[the RPA on a reaction (on r2SCAN's orbitals)] Cu3VSe2S2 (space group Cmm2): RPA reaction energy for release of solid Se = 0.74 eV per Se atom